First-principles data

## La2RuLi3 (R-3m), on the lattice of La2RuZn3
r²SCAN results
electronic density of states near the Fermi level (within about 0.2 eV): 0.712 states/eV per atom
Drude plasma energy ħω_p averaged over directions: 3.415 eV
ωp (basal plane): 3.544 eV
Drude plasma frequency for light polarized along c: 3.141 eV
product of resistivity and electron mean free path, averaged over directions: 14.67 10⁻¹⁶ Ω m²
basal-plane ρλ: 13.09 10⁻¹⁶ Ω m²

## PbPd6Bi (#123), same cell size and shape as TiPd6Bi
BEEF-vdW results
remark: doubtful: the k-mesh, or the interpolation on it, may be too coarse
electronic density of states near the Fermi level (within about 0.2 eV): 0.490 states/eV per atom

## TiZn (#123), (101) slab, slab thickness = 9.0 Å
GGA-PBEsol results
electronic density of states near the Fermi level (within about 0.2 eV): 1.298 states/eV per atom

## AgCrTe2 (R-3m)
GGA-PBEsol results
electronic density of states near the Fermi level (within about 0.2 eV): 0.184 states/eV per atom
mean Fermi velocity ⟨vF⟩: 3.192 10⁵ m/s
electron spin polarization in an energy window around EF: 57.20 %
Hill-averaged shear modulus GH: 10.60 GPa
Young's modulus (Voigt–Reuss–Hill average): 29.63 GPa
C11: 54.32 GPa

## Ta2PtGa3 (#166)
GGA-PBEsol results
electronic density of states near the Fermi level (within about 0.2 eV): 0.390 states/eV per atom
Hill-averaged shear modulus GH: 94.93 GPa
Young's modulus (Voigt–Reuss–Hill average): 245.6 GPa
C11: 303.4 GPa
C12: 128.8 GPa
C13: 138.0 GPa

## Co4Ge (#15), without spin polarization
LDA results
electronic density of states near the Fermi level (within about 0.2 eV): 2.278 states/eV per atom

## HfCuRhIn (#216)
HSE06 results
electronic density of states near the Fermi level (within about 0.2 eV): 0.499 states/eV per atom
mean Fermi velocity ⟨vF⟩: 5.121 10⁵ m/s

## TaTiMo2 (#65), same cell size and shape as TaWMo2
optB86b-vdW results
electronic density of states near the Fermi level (within about 0.2 eV): 1.153 states/eV per atom
mean Fermi velocity ⟨vF⟩: 3.955 10⁵ m/s

## LaAg4Ga2 (#139)
rMS-RPBEl results
electronic density of states near the Fermi level (within about 0.2 eV): 0.383 states/eV per atom

## ScPd3B (Pm-3m)
HSE06 results
electronic density of states near the Fermi level (within about 0.2 eV): 0.522 states/eV per atom
C11: 247.8 GPa
C12: 123.4 GPa
C44: -3.86 GPa

## Nb2TaMo3 (P2/m)
LAK results
electronic density of states near the Fermi level (within about 0.2 eV): 0.670 states/eV per atom

## MgHfPtZn (#131), biaxially strained by +1.2% in the (001) plane
mBEEF results
electronic density of states near the Fermi level (within about 0.2 eV): 0.441 states/eV per atom
strain-induced change in total energy: 1.164 meV/atom
half-trace of the in-plane stress tensor (compression negative): 0.823 GPa

## Sr2Pd2Ag (Immm)
GGA-PBEsol results
electronic density of states near the Fermi level (within about 0.2 eV): 0.336 states/eV per atom
Hill-averaged shear modulus GH: 24.35 GPa
Young's modulus (Voigt–Reuss–Hill average): 64.67 GPa
Hill-averaged Poisson ratio: 0.328
polycrystalline longitudinal elastic wave velocity vl: 3.691 km/s
transverse wave speed cT in a polycrystalline solid: 1.868 km/s